Calculated properties

In3Sn [Pm-3m, cubic] | GGA-PBEsol | formation enthalpy 0.00 eV atom⁻¹
MgAu4Zn2Ga [R-3m, rhombohedral] | r²SCAN | formation enthalpy -0.28 eV atom⁻¹
ordered Cd0.4Zn0.6S0.2Te0.8 [R3m, rhombohedral] | optPBE-vdW (remark: doubtful: it includes the strain energy of another functional's geometry) | formation enthalpy -0.46 eV atom⁻¹
Ti5Ge [Cmmm, orthorhombic] | GGA-PBEsol | formation enthalpy -0.29 eV atom⁻¹
RbOsF6 [R-3, rhombohedral] | r²SCAN | formation enthalpy -2.42 eV atom⁻¹
La6Zn5Sb [Cmmm, orthorhombic] | r²SCAN | formation enthalpy -0.48 eV atom⁻¹
ZrSc3In2Al2 [I4mm] | PET-MAD-S 1.6 (machine-learned potential) | formation enthalpy -0.49 eV atom⁻¹
ZnNi3S4 [P-43m, cubic] | GGA-PBEsol | formation enthalpy -0.29 eV atom⁻¹
Hf2Ti2BiSb [I4mm, tetragonal] | GGA-PBEsol | formation enthalpy -0.38 eV atom⁻¹
Sc2IrSi [Amm2, orthorhombic] | r²SCAN | formation enthalpy -0.92 eV atom⁻¹
Hf2ZrSn2Te10 [P-3m1, trigonal] | r2SCAN+D3(BJ) | formation enthalpy -0.66 eV atom⁻¹
KRhSeS [R3m, rhombohedral] | r²SCAN | formation enthalpy -0.89 eV atom⁻¹